Simulation summary

[r2SCAN] AgGeBO4 (space group I-4) (remark: signs depend on the cell's orientation): electrons' part of the Pockels coefficient (r13) = -0.81 pm/V, electrons' part of the Pockels coefficient (r51) = -0.84 pm/V, electrons' part of the Pockels coefficient (r63) = 0.30 pm/V, electrons' part of the Pockels coefficient (r41) = 0.31 pm/V
[r2SCAN and r2SCAN+rVV10] W₂MoS₆ (space group No. 156) (remark: signs depend on the cell's orientation): electrons' part of the Pockels coefficient (r51) = 0.05 pm/V, electrons' part of the Pockels coefficient (r22) = 0.00 pm/V, electrons' part of the Pockels coefficient (r33) = -0.01 pm/V, electrons' part of the Pockels coefficient (r13) = 0.02 pm/V
[r2SCAN] YWN3 (space group Ama2) (remark: signs depend on the cell's orientation): electrons' part of the Pockels coefficient (r23) = -1.43 pm/V, electrons' part of the Pockels coefficient (r42) = -1.43 pm/V, electrons' part of the Pockels coefficient (r33) = 0.00 pm/V, electrons' part of the Pockels coefficient (r51) = -0.63 pm/V, electrons' part of the Pockels coefficient (r13) = -0.55 pm/V